Simulation summary

* InP, pair made of a substitutional Cd impurity at the In site and a substitutional Cd impurity at the In site: r²SCAN (remark: the host may rearrange around Cd_In–Cd_In(+1)) transition level (+/-) above Ev -0.33 eV
* BiS₂ (C2/m), substitutional O impurity at the S site, site 4i at 0.16 0 0.84: HSE06 transition level (4+/0) above Ev 0.30 eV, transition level (4+/0) below Ec 1.39 eV
* RbMoO₃(IO₃) (Pna2₁), interstitial H: r2SCAN with HSE06 band edges donor level (+/0) above Ev 2.70 eV, donor level (+/0) below Ec 1.06 eV
* amorphous Ta2O5, Yb on Ta's site, mean over sites: HSE06 (remark: this method failed its lab check; a learned potential made the glass) acceptor level (0/-) above Ev 1.82 eV, acceptor level (0/-) below Ec 3.06 eV, double acceptor level (-/2-) above Ev 1.30 eV, double acceptor level (-/2-) below Ec 3.59 eV, transition level (0/2-) above Ev 1.56 eV, transition level (0/2-) below Ec 3.33 eV
* monoclinic HfO₂, pair made of interstitial N and interstitial N: r²SCAN (remark: the host may rearrange around N_i–N_i(-4); N_i–N_i(-4) may not be converged) transition level (2-/4-) above Ev 3.22 eV
* Ba(N₃)₂ (P2₁/m), substitutional O impurity at the N site, site 2e at 0.78 0.25 0.58: HSE06 donor level (+/0) above Ev 2.07 eV, donor level (+/0) below Ec 3.02 eV, acceptor level (0/-) above Ev 3.02 eV, acceptor level (0/-) below Ec 2.07 eV
* A-type La₂O₃, pair made of a missing La atom and a substitutional Si impurity at the La site: r²SCAN (remark: the host may rearrange around Si_La–v_La(-4); Si_La–v_La(-4) may not be converged; Si_La–v_La can rearrange into a lower defect) transition level (2-/4-) above Ev 4.28 eV
* CuAlSnSe4 (I-4), Ga on Sn's site: r2SCAN+rVV10 with HSE06 band edges acceptor level (0/-) above Ev 0.07 eV, acceptor level (0/-) below Ec 1.52 eV